With r²SCAN+rVV10, we obtain for orthorhombic CuYSrTeSe2 (Cmcm, No. 63) an energy above hull of 31 meV/atom, a cohesive energy of 4.71 eV/atom, a density of 5.48 g/cm³ and a formation energy with spin-orbit coupling of -1.652 eV/atom.
Calculations on trigonal Zn2CaK3F9 (P-3m1, No. 164) with r²SCAN yield an energy above hull of 16 meV/atom, a cohesive energy of 4.15 eV/atom and a density of 3.52 g/cm³.
With r²SCAN+U+rVV10, we obtain for triclinic PdFe2CsBr8 (P1, No. 1) an energy above hull of 98 meV/atom and a density of 4.29 g/cm³.
Calculations on triclinic Zr3Am4O12 (P-1, No. 2) with r²SCAN yield an energy above hull of 15 meV/atom, a cohesive energy of 6.66 eV/atom, a density of 8.88 g/cm³ and a formation energy with spin-orbit coupling of -3.517 eV/atom.